DFT results

r2SCAN+rVV10 run on ReVS2Se2 (P-6m2) (remark: another spin order may be lower) finished: magnetic moment per formula unit = 1.39 μB
r2SCAN meta-GGA run on Pd5Mn2Si (Pbam) finished: net moment = 0.00 μB/formula unit
r2SCAN meta-GGA run on MoTaBa2O6 (Fm-3m) finished: net moment = 0.00 μB per formula unit
DFT (PBE) run on β-tridymite-type BeF2 (P63/mmc) finished: total magnetic moment = 0.00 μB/formula unit
r2SCAN+U run on Mn2KCl6 (I-42m) finished: magnetic moment per formula unit = 9.0 μB
r2SCAN+rVV10 run on Zr3Ge (P4_2/n) finished: total magnetic moment = 0.00 μB per formula unit
HSE06 hybrid DFT run on Fe2CoB2 (P4/mbm) finished: total magnetic moment = 6.65 μB per formula unit
r2SCAN+rVV10 run on InSc3Se6 (P2/c) finished: magnetic moment = 0.00 μB/formula unit
r2SCAN meta-GGA run on Co2TaB2 (Cmc2_1) finished: net magnetic moment = 0.00 μB/formula unit
BLYP+U run on ErBa2PO6 (Fm-3m) (remark: another spin order may be lower) finished: net magnetic moment = 3.01 μB/formula unit
r2SCAN meta-GGA run on Re2NbTi (Fm-3m) finished: magnetic moment = 0.00 μB/formula unit
r2SCAN-L run on MnTi2Se3S3 (Cm) (remark: another spin order may be lower) finished: magnetic moment = 2.98 μB per formula unit
r2SCAN meta-GGA run on MgNa2H4 (Fd-3m) finished: magnetic moment per formula unit = 0.00 μB
r2SCAN+rVV10 run on Ga2Eu3As4 (C2/c) finished: net moment per formula unit = 21.00 μB
DFT (PBE) run on CoRh (R-3m) (remark: another spin order may be lower) finished: total spin moment = 2.41 μB per formula unit
r2SCAN meta-GGA run on W2TaCsN6 (I4_1/a) finished: total magnetic moment = 0.00 μB/formula unit